Calculated properties

r2SCAN run on CoLu3 [Pnma, orthorhombic] finished: net magnetic moment = 0.00 μB/atom